Computed values

According to DFT (r2SCAN), K7AgCrV8Te7O48 [P3] has a total spin moment of 0.00 μB/formula unit. According to DFT (r2SCAN), ScZr2PS4 [R-3m] has a total spin moment of 0.00 μB/formula unit.